[phonons alone in r²SCAN, at 300 K] Ti6ON2 [P-31m]: r2SCAN electron mean free path at 300 K, including any spin-orbit correction = 3.9 nm, resistivity due to electron-phonon scattering at 300 K = 50.19 μΩ·cm
[the Boltzmann equation for a metal (on r²SCAN's electron-phonon coupling, with PBEsol's spin-orbit correction)] CaHf3O [Cmcm]: r2SCAN electron mean free path at 300 K, including any spin-orbit correction = 4.8 nm, resistivity due to electron-phonon scattering at 300 K = 50.23 μΩ·cm, line resistivity at 8 nm linewidth and 300 K (square cross-section, r2SCAN with any spin-orbit coupling correction) = 46.4 μΩ·cm, electron Drude lifetime τ_D at T = 300 K from r2SCAN, with spin–orbit correction if any = 12.1 fs, resistivity anisotropy ρ_max/ρ_min (r2SCAN, with any spin-orbit correction) = 3.54, phonon-limited resistivity at 300 K along the most conductive direction (r2SCAN, with any spin-orbit correction) = 35.15 μΩ·cm